## gallium orthovanadate (GaVO4) (Cmcm)
harmonic phonons in HSE06 (as a correction to r²SCAN's) results
lattice vibrational entropy at 298 K from HSE06 harmonic phonons: 99.6 J/(mol K)
HSE06 harmonic constant-volume heat capacity C<sub>V</sub> at 298 K: 106.8 J/(mol K)
first phononic band gap edge ratio ω<sub>top</sub>/ω<sub>bottom</sub> from HSE06 (1 when there is no gap): 1.16
ω<sub>max</sub>(Γ) (HSE06, no LO-TO splitting): 1000 cm-1
HSE06 imaginary soft-mode frequency (most negative value, 0 if none): 0 cm-1
lowest HSE06 optical phonon frequency at Γ (negative if imaginary): 157 cm-1

## BiZrO<sub>4</sub> (P-1)
harmonic phonons in HSE06 (as a correction to r²SCAN's) results
lattice vibrational entropy at 298 K from HSE06 harmonic phonons: 128.4 J/(mol K)
HSE06 harmonic constant-volume heat capacity C<sub>V</sub> at 298 K: 118.2 J/(mol K)
first phononic band gap edge ratio ω<sub>top</sub>/ω<sub>bottom</sub> from HSE06 (1 when there is no gap): 1.02
ω<sub>max</sub>(Γ) (HSE06, no LO-TO splitting): 738 cm-1
HSE06 imaginary soft-mode frequency (most negative value, 0 if none): 0 cm-1
lowest HSE06 optical phonon frequency at Γ (negative if imaginary): 59 cm-1

## Sr<sub>2</sub>TmTaO<sub>6</sub> (P2<sub>1</sub>/c)
harmonic phonons in HSE06 (as a correction to r²SCAN's) results
lattice vibrational entropy at 298 K from HSE06 harmonic phonons: 241 J/(mol K)
HSE06 harmonic constant-volume heat capacity C<sub>V</sub> at 298 K: 204 J/(mol K)
first phononic band gap edge ratio ω<sub>top</sub>/ω<sub>bottom</sub> from HSE06 (1 when there is no gap): 1.12
ω<sub>max</sub>(Γ) (HSE06, no LO-TO splitting): 821 cm-1
HSE06 imaginary soft-mode frequency (most negative value, 0 if none): 0 cm-1
lowest HSE06 optical phonon frequency at Γ (negative if imaginary): 84 cm-1

## HgGa2O4 (Fd-3m)
harmonic phonons in HSE06 (as a correction to r²SCAN's) results
lattice vibrational entropy at 298 K from HSE06 harmonic phonons: 150.5 J/(mol K)
HSE06 harmonic constant-volume heat capacity C<sub>V</sub> at 298 K: 137.2 J/(mol K)
first phononic band gap edge ratio ω<sub>top</sub>/ω<sub>bottom</sub> from HSE06 (1 when there is no gap): 1.1
ω<sub>max</sub>(Γ) (HSE06, no LO-TO splitting): 719 cm-1
HSE06 imaginary soft-mode frequency (most negative value, 0 if none): 0 cm-1
lowest HSE06 optical phonon frequency at Γ (negative if imaginary): 89 cm-1

## Sr<sub>6</sub>ScAl(BO<sub>3</sub>)<sub>6</sub> (R-3)
harmonic phonons in HSE06 (as a correction to r²SCAN's) results
lattice vibrational entropy at 298 K from HSE06 harmonic phonons: 560 J/(mol K)
HSE06 harmonic constant-volume heat capacity C<sub>V</sub> at 298 K: 531 J/(mol K)
first phononic band gap edge ratio ω<sub>top</sub>/ω<sub>bottom</sub> from HSE06 (1 when there is no gap): 1.2
ω<sub>max</sub>(Γ) (HSE06, no LO-TO splitting): 1358 cm-1
HSE06 imaginary soft-mode frequency (most negative value, 0 if none): 0 cm-1
lowest HSE06 optical phonon frequency at Γ (negative if imaginary): 100 cm-1